{"formula": "scheelite-type praseodymium arsenate", "xc": "r2SCAN", "highest lattice vibrational frequency [cm⁻¹]": 889, "highest zone-center longitudinal optical phonon frequency [cm⁻¹]": 889, "phonon band center [cm⁻¹]": 385, "Debye temperature θ_D from the average phonon frequency [K]": 739, "max. phononic bandgap width [cm⁻¹]": 242, "ZPE [meV per atom]": 71.6}
{"formula": "SnAs4Te7", "sg": "P-3m1", "xc": "r²SCAN+rVV10", "remark": "has imaginary modes; may be too low, without LO-TO splitting", "highest lattice vibrational frequency [cm⁻¹]": 198}